Calculated properties

Ca4Ni4Ge3 [Cmcm] by r2SCAN -> 11 component of the elastic stiffness tensor in Voigt notation 157 GPa, 12 component of the elastic stiffness tensor in Voigt notation 42.5 GPa, 13 component of the elastic stiffness tensor in Voigt notation 49.7 GPa, 22 component of the elastic stiffness tensor in Voigt notation 102 GPa, 23 component of the elastic stiffness tensor in Voigt notation 53.1 GPa, 33 component of the elastic stiffness tensor in Voigt notation 130 GPa
amorphous B62Ti17Si15Al6 oxide by r2SCAN with HSE06's shift (remark: a learned potential made the glass) -> calculated Tauc bandgap Eg 4.771 eV, refractive index at 633 nm 1.634